DFT results

When Y4Fe7Ge6 (Im-3m) is calculated with r²SCAN, the hull distance is 205 meV atom⁻¹, the atomization energy per atom is 4.56 eV/atom, the density of states at the Fermi level is 0.57 per eV per atom, the unrenormalized Sommerfeld coefficient γ0 is 22.8 mJ/(mol K²) and the density is 6.77 g/cm3.
We ran r²SCAN on ZrCoCuAl (F-43m) and found that its hull distance is 51 meV atom⁻¹, its atomization energy per atom is 4.88 eV/atom, its density of states at the Fermi level is 0.31 per eV per atom, its unrenormalized Sommerfeld coefficient γ0 is 2.92 mJ/(mol K²) and its density is 6.82 g/cm3.
When MgZr2In2 (P4/mbm) is calculated with r²SCAN, the hull distance is 114 meV atom⁻¹, the atomization energy per atom is 3.83 eV/atom, the density of states at the Fermi level is 0.43 per eV per atom, the unrenormalized Sommerfeld coefficient γ0 is 5.05 mJ/(mol K²) and the density is 6.36 g/cm3.
We ran r²SCAN on Hf4FeCuP2 (Pm) and found that its hull distance is 52 meV atom⁻¹, its atomization energy per atom is 5.92 eV/atom, its density of states at the Fermi level is 0.49 per eV per atom, its unrenormalized Sommerfeld coefficient γ0 is 9.28 mJ/(mol K²), its density is 11.32 g/cm3 and its heat of formation with spin-orbit effects included is -0.820 eV/atom.